EuZnGeS<sub>4</sub> [Fddd]; r2SCAN; magnitude of the Ge quadrupole coupling constant 36.8 MHz; highest ν<sub>NQR</sub>(Ge) 6.02 MHz
NbMn<sub>4</sub>Zn [F-43m]; r2SCAN; magnitude of the Mn quadrupole coupling constant 28.6 MHz; highest ν<sub>NQR</sub>(Mn) 7.94 MHz; electric field gradient (EFG) V<sub>zz</sub> at zinc nuclei -0.61 ×10²¹ V/m²; asymmetry parameter of the electric field gradient at Zn 0.00; magnitude of the Zn quadrupole coupling constant 1.80 MHz; highest ν<sub>NQR</sub>(Zn) 0.541 MHz
MgZrPt<sub>6</sub> [P4/mmm]; r2SCAN; magnitude of the Zr quadrupole coupling constant 2.47 MHz; highest ν<sub>NQR</sub>(Zr) 0.742 MHz
CsRbTlBi [Imm2]; r2SCAN+rVV10; magnitude of the Bi quadrupole coupling constant 60.9 MHz; highest ν<sub>NQR</sub>(Bi) 10.1 MHz
LaPt<sub>4</sub>Ga [Cmmm]; r2SCAN; magnitude of the Ga quadrupole coupling constant 27.9 MHz; highest ν<sub>NQR</sub>(Ga) 15.2 MHz
BiGaRh<sub>2</sub>S<sub>6</sub> [P2<sub>1</sub>/m]; r2SCAN; magnitude of the Ga quadrupole coupling constant 22.7 MHz; highest ν<sub>NQR</sub>(Ga) 12.8 MHz
LiLuCu<sub>2</sub>F<sub>8</sub> [I422]; r2SCAN+U; magnitude of the Lu quadrupole coupling constant 778 MHz; highest ν<sub>NQR</sub>(Lu) 167 MHz; electric field gradient (EFG) V<sub>zz</sub> at copper nuclei -17.6 ×10²¹ V/m²; asymmetry parameter of the electric field gradient at Cu 0.02; magnitude of the Cu quadrupole coupling constant 93.4 MHz; highest ν<sub>NQR</sub>(Cu) 46.7 MHz
ordered Ta<sub>2</sub>In<sub>0.5</sub>Al<sub>0.5</sub>C [P-6m2]; r2SCAN; magnitude of the Al quadrupole coupling constant 14.4 MHz; highest ν<sub>NQR</sub>(Al) 4.33 MHz; electric field gradient (EFG) V<sub>zz</sub> at carbon nuclei 0.21 ×10²¹ V/m²; asymmetry parameter of the electric field gradient at C 0.00